Simulation summary

compound	space group	theory	remark	result
Pt2Pd9Ni	P4/mmm	r2SCAN	-	unit-cell volume 176.4 Å³; number of atoms in the cell 12
IrCo3Mn2Si2	P-4m2	r2SCAN	-	unit-cell volume (8 atoms) 93.04 Å³
CsMgBiBr6	P312	AM05	doubtful: it relaxed to a cell whose proportions differ from the given one's by over 8%	unit-cell volume 344.8 Å³; number of atoms in the cell 9
PNO	P32	r2SCAN	-	unit-cell volume (Z = 3) 100.6 Å³
NiCoRuSi6	P3m1	PBEsol	-	unit-cell volume (Z = 1) 120.2 Å³; volume per atom 13.35 Å³
ZrSc11O16	I4/mmm	r2SCAN	-	unit-cell volume 646.8 Å³; number of atoms in the cell 56
GaNi2LaSb	P4/nmm	r2SCAN	-	unit-cell volume 187.1 Å³; number of formula units Z 2; volume per atom 18.71 Å³
Zn2MgS2Se	I-4m2	r2SCAN	-	unit-cell volume 259.2 Å³; number of atoms in the cell 12; volume per atom 21.60 Å³
SnPtSi	R-3m	r2SCAN	-	unit-cell volume (hexagonal axes) 356.8 Å³; number of formula units Z 6; volume per atom 19.82 Å³
Y3BiO	Pm-3m	r2SCAN+rVV10	-	unit-cell volume 109.4 Å³; number of atoms in the cell 5
Al3CoTi4	Cm	PBEsol	-	unit-cell volume 241.3 Å³; number of atoms in the cell 16
BaAgBiTe3	P21/m	PBEsol	-	unit-cell volume (Z = 2) 399.2 Å³; volume per atom 33.26 Å³
Sr6Ga2O8NH2F	C2	r2SCAN	-	unit-cell volume (40 atoms) 543.6 Å³
Pb2SrRb2Se4	C2/m	PET-MAD-S 1.6 (machine-learned potential)	-	unit-cell volume (18 atoms) 631.5 Å³
BaCuGaSi2	I-4m2	PET-OMat-S (machine-learned potential)	-	unit-cell volume 202.2 Å³; number of formula units Z 2
Ti2BaCaO6	P4mm	r2SCAN	-	unit-cell volume 122.1 Å³; number of formula units Z 1
Al3Ag2Ba	P6/mmm	PET-OMat-S (machine-learned potential)	-	unit-cell volume (6 atoms) 131.1 Å³; volume per atom 21.84 Å³
Cu2CoSc3	P4/mmm	PBEsol	-	unit-cell volume 95.46 Å³; number of formula units Z 1
IrCoV2Si2	Pm	r2SCAN	-	unit-cell volume 343.2 Å³; number of formula units Z 4
alpha-LiH2N	-	PBEsol	-	unit-cell volume (Z = 8) 246.4 Å³; volume per atom 7.701 Å³
SrIn2P2	P63/mmc	r2SCAN	-	unit-cell volume (10 atoms) 264.1 Å³
Pd	Fm-3m	r2SCAN	-	unit-cell volume (4 atoms) 59.66 Å³; volume per atom 14.92 Å³
GaFe4Hf5	P4/mmm	PBEsol	-	unit-cell volume 154.2 Å³; number of atoms in the cell 10
FeSi-type OsSi	P213	HSE06	-	unit-cell volume 106.5 Å³; number of formula units Z 4
Ag2Cs2SiC3	Pmm2	PBEsol+D3(BJ)	doubtful: it relaxed to a cell whose proportions differ from the given one's by over 8%	unit-cell volume 241.0 Å³; number of formula units Z 1
InPdSr	Pnma	r2SCAN	-	unit-cell volume (Z = 4) 299.5 Å³
SnMnNa2O4	Pmn21	PBE+U	-	unit-cell volume 252.2 Å³; number of atoms in the cell 16; volume per atom 15.76 Å³
Ba3SiO5	I4/mcm	HSE06	-	unit-cell volume 599.8 Å³; number of formula units Z 4
SrFCl	P63/mmc	PBEsol	-	unit-cell volume 121.0 Å³; number of formula units Z 2
BiAl2Ti8Sb	P-1	r2SCAN	-	unit-cell volume (Z = 1) 211.5 Å³
Hf2CP	P-3m1	SevenNet-0 (machine-learned potential)	-	unit-cell volume 61.06 Å³; number of formula units Z 1; volume per atom 15.27 Å³
Cr3C	Pnma	r2SCAN	-	unit-cell volume 152.9 Å³; number of atoms in the cell 16